First-principles data

We ran r²SCAN on LiMnCrBr6 in R3 and found that its magnetic moment per formula unit is 0.00 μB. When Er2Re3Si3 in I4/m is calculated with r²SCAN (remark: 4f moments left out), the magnetic moment is 0.00 μB per formula unit. When B6Ba2MnO12 in R-3 is calculated with r²SCAN+U, the total spin moment is 5.00 μB/formula unit. We ran r²SCAN on Ca3O5Ru in P21 (remark: the magnetic order is undecided) and found that its magnetic moment is 2.00 μB/formula unit. We ran PBEsol on ErFe2Si2 in I4/mmm and found that its net magnetic moment per formula unit is 3.31 μB. When Ag2Cs3GaS4 in P21/c is calculated with r²SCAN+rVV10, the magnetic moment is 0.00 μB per formula unit. When AsClHgZn in Pna21 is calculated with r²SCAN, the magnetic moment is 0.00 μB/formula unit. We ran r²SCAN+rVV10 on MgS3Zn2 in Imm2 and found that its magnetic moment is 0.00 μB per formula unit. We ran r²SCAN+rVV10 on AlH3O6Te in P1 and found that its total magnetic moment per formula unit is 0.00 μB. We ran r²SCAN+rVV10 on KRhH2F8 in P-1 and found that its total spin moment is 0.00 μB per formula unit. When BaCoKO3 in Cmce is calculated with r²SCAN, the magnetic moment is 0.01 μB per formula unit. We ran r²SCAN on AlCCrTi in P-3m1 and found that its net magnetic moment per formula unit is 0.00 μB. When CsHfO3Tl in C2/m is calculated with r²SCAN, the total magnetic moment per formula unit is 0.00 μB. We ran HSE06 on LaNaO3Pd in C2/m and found that its total magnetic moment per formula unit is 0.00 μB. We ran r²SCAN on CSn2Y4 in I4/mmm and found that its total spin moment per formula unit is 0.00 μB. When ScInI6 in R3 is calculated with r²SCAN, the net moment is 0.00 μB per formula unit. When Fe7O16Si4 in P21/c is calculated with r²SCAN+U, the net moment is 0.00 μB/formula unit. We ran r²SCAN on CNb3Ti2 in C2 and found that its magnetic moment is 0.00 μB/formula unit. When Ca3NiO6Rh in R-3c is calculated with r²SCAN (remark: another spin order may be lower), the total magnetic moment is 1.00 μB per formula unit. When In3Rh2Sb in Pn-3m is calculated with r²SCAN, the net moment is 0.00 μB per formula unit. We ran r²SCAN on BaCo2LaO5 in P4/mmm (remark: another spin order may be lower) and found that its net moment is 5.88 μB per formula unit. When Co4CuTa2Ti3 in P4mm is calculated with r²SCAN (remark: another spin order may be lower), the net magnetic moment per formula unit is 4.72 μB. When F6Fe2V in P42/mnm is calculated with r²SCAN+U, the total magnetic moment is 0.00 μB/formula unit. We ran HSE06 on Ag2FeS2Se2Sn in Pc (remark: not the ground state) and found that its net magnetic moment is 4.0 μB per formula unit. When FeTi4 in I4/m is calculated with r²SCAN, the total spin moment is 0.71 μB/formula unit. When AlCo2Ru in Fm-3m is calculated with PBEsol, the total magnetic moment is 4.05 μB/formula unit. When Os2TiV in Fm-3m is calculated with PBE, the magnetic moment is 0.00 μB per formula unit. When MnFePt in Fmm2 is calculated with PBEsol, the magnetic moment per formula unit is 0.00 μB. We ran PBEsol on Ir3Li4O8Ta in R-3m (remark: doubtful; another spin order may be lower) and found that its net magnetic moment is 1.87 μB per formula unit. When Na2OsBr6 in Fm-3m is calculated with r²SCAN (remark: another spin order may be lower), the net moment per formula unit is 2.00 μB. We ran r²SCAN+U on Ca3Fe7O13 in Cm and found that its net moment is 0.00 μB/formula unit. When Chevrel-phase Mo6PuSe8 in R-3 is calculated with r²SCAN, the total spin moment per formula unit is 0.00 μB.